DFT results

C₁₀H₆P₄O₄ in #69 by v2-sregTM → conduction-band effective mass 0.19 m0
BiMnO3 in Pnma by r2SCAN+U → conduction-band effective mass 1.70 m0